RhPtTe2 [R3m, #160]
functional: r²SCAN+rVV10
spin polarisation of the current, negative for the minority spin: 0.0 %
root-mean-square Fermi velocity: 7.59 10⁵ m/s
lowest plasma frequency of any direction: 4.32 eV
resistivity times mean free path: 10.8 10⁻¹⁶ Ω m²
resistivity times mean free path, along the best axis: 8.9 10⁻¹⁶ Ω m²
resistivity times mean free path, along the worst axis: 19.3 10⁻¹⁶ Ω m²

Rh2Ru4Ta3B6 [P1, #1]
functional: r2SCAN meta-GGA
spin polarisation of the current, negative for the minority spin: 0.0 %
lowest plasma frequency of any direction: 1.32 eV
highest plasma frequency of any direction: 1.83 eV
resistivity times mean free path: 31.3 10⁻¹⁶ Ω m²
resistivity times mean free path, along the best axis: 25.4 10⁻¹⁶ Ω m²
resistivity times mean free path, along the worst axis: 42.7 10⁻¹⁶ Ω m²

Nb5B8F2 [P-3m1, #164]
functional: r2SCAN meta-GGA
spin polarisation of the current, negative for the minority spin: 0.0 %

PdPtSe4 [C2/m]
functional: r²SCAN+rVV10
spin polarisation of the current, negative for the minority spin: 0.0 %
Fermi velocity: 4.65 10⁵ m/s
lowest plasma frequency of any direction: 2.73 eV
resistivity times mean free path: 27.1 10⁻¹⁶ Ω m²
resistivity times mean free path, along the best axis: 24.1 10⁻¹⁶ Ω m²
resistivity times mean free path, along the worst axis: 30.8 10⁻¹⁶ Ω m²